Simulation summary

1. OsBr5Cl (P-1, no. 2): r2SCAN+rVV10 electron mass within layers 1.9 m_e, electron density of states mass 4.5 m_e, effective density of conduction states at 300 K 2.4e+20 per cm³, distance to the next conduction band of its spin 0.17 eV, hole mass 0.79 m_e, hole mass within layers 0.53 m_e
2. Tl2TeO3 (P21/c): r2SCAN+rVV10 electron mass within layers 1.2 m_e, electron density of states mass 2.3 m_e, effective density of conduction states at 300 K 8.7e+19 per cm³, distance to the next conduction band 0.00 eV, hole mass 2.6 m_e, hole mass within layers 3.3 m_e